DFT results

CaGd2B10O19 (C2) was studied in r2SCAN, where its ΔE_hull equals 0.0 meV per atom, its cohesive energy of the solid equals 6.83 eV atom⁻¹ and its theoretical density equals 4.03 g/cm^3. CdAuO2 (P-1) was studied in r2SCAN, where its ΔE_hull equals 53 meV per atom, its cohesive energy of the solid equals 3.25 eV atom⁻¹, its theoretical density equals 9.82 g/cm^3 and its formation energy with SOC equals -0.714 eV atom⁻¹. Within r2SCAN+rVV10, C13H16FN5O2S2 (P-1) is found to have a ΔE_hull of 274 meV per atom, a cohesive energy of the solid of 4.63 eV atom⁻¹ and a theoretical density of 1.59 g/cm^3. Nb(O2)F5 (Imm2) was studied in r2SCAN+rVV10, where its ΔE_hull equals 67 meV per atom, its cohesive energy of the solid equals 4.58 eV atom⁻¹ and its theoretical density equals 3.03 g/cm^3. When Rb2O2 (Immm) is measured, the density is 3.8 g/cm³ (orthorhombic, 298 K). the rubidium oxide Rb2O2 (Immm) was studied in r2SCAN, where its ΔE_hull equals 0.0 meV per atom, its cohesive energy of the solid equals 2.92 eV atom⁻¹ and its theoretical density equals 3.81 g/cm^3. BSCl (Pnma) was studied in r2SCAN+rVV10, where its ΔE_hull equals 35 meV per atom, its cohesive energy of the solid equals 4.32 eV atom⁻¹ and its theoretical density equals 2.50 g/cm^3. C16H14Cl3N3O (P-1) was studied in r2SCAN+rVV10, where its ΔE_hull equals 288 meV per atom, its cohesive energy of the solid equals 4.93 eV atom⁻¹ and its theoretical density equals 1.59 g/cm^3. the magnesium gold fluoride MgAuF5 (P-1) was studied in r2SCAN, where its ΔE_hull equals 17 meV per atom, its cohesive energy of the solid equals 3.67 eV atom⁻¹, its theoretical density equals 5.50 g/cm^3 and its formation energy with SOC equals -2.329 eV atom⁻¹.